According to GGA-PBEsol, Fe3Ir in P4/mmm has a volume per atom of 12.3 Å³/atom. According to r2SCAN+rVV10, SrSnSe₃ in Pnma (remark: without LO-TO splitting) has a top zone-centre optical mode of 227 cm⁻¹. According to r²SCAN, BiO2 in F-43m has a total magnetic moment per atom of 0.00 Bohr magnetons per atom. At the r2SCAN+rVV10 level, Cd₅Se₄S (101̄0) in P3m1 shows a surface formation energy of 0.45 J/m^2. According to r2SCAN+D3(BJ), V₂Sn₃S₆Se₄ in P3m1 (+2% uniaxial strain along [11-20]) has a spin polarization near the Fermi level of 64.30 %, a maximum site-projected spin moment of 1.365 μ_B, a strain energy per atom of -1.629 meV atom⁻¹ and a σ (uniaxial, tension positive) of 1.054 GPa. At the r2SCAN+U level, alluaudite-type Na₂Fe₃(PO₄)₃ shows a hull distance of 0.0 meV atom⁻¹ and a crystal density of 3.77 g/cc. At the r2SCAN with HSE06 band edges level, hydrogen in an interstitial position in body-centered tetragonal niobium dioxide in I4₁/a (in the growth that favours it most) (remark: further charges may be stable; The perfect crystal gains by a distortion that a defect or a carrier set off in another calculation, so it is probably unstable at 0 K, and these numbers are for the undistorted form) shows a defect formation energy ΔHD,q (q = +1, EF = EV) of 0.55 eV and a defect formation energy ΔHD,q (q = -1, EF = EV) of 3.02 eV. According to r2SCAN with HSE06 band edges, a selenium substitutional on antimony in Zr₂Pt₂GaSb in I4̄2d (in the growth that favours it most) has a defect formation energy ΔHD,q (q = +1, EF = EV) of 0.60 eV and a defect formation energy ΔHD,q (q = 0, EF = EV) of 1.89 eV. At the WC level, MgTiO3 in R32 (R32 order with 12% unlike pairs) (remark: doubtful: it includes the strain energy of another functional's geometry) shows a total energy with respect to the R3̄ configuration with 25% unlike-atom pairs of 186.4 meV atom⁻¹. According to r2SCAN+rVV10, C₂₄H₃₂N₂NiO₁₀ in P1̄ has a hull distance of 125 meV atom⁻¹, a cohesive energy of 4.80 eV per atom and a crystal density of 1.57 g/cc. At the r2SCAN+rVV10 with HSE06 band edges level, orthorhombic Sn₂S₃(001) on rhombohedral GeSb₂Te₄(0001) shows a VBO (Sn₂S₃ − GeSb₂Te₄) of -0.702 eV. According to r²SCAN, ZrCo₂Ga₅ in I4/mmm has an interband imaginary permittivity ε″ at 0.5 eV of 38, an interband imaginary permittivity ε″ at 0.75 eV of 36, an interband imaginary permittivity ε″ at 1 eV of 29, an interband imaginary permittivity ε″ at 1.25 eV of 26, an interband imaginary permittivity ε″ at 1.5 eV of 22 and an interband imaginary permittivity ε″ at 2 eV of 20.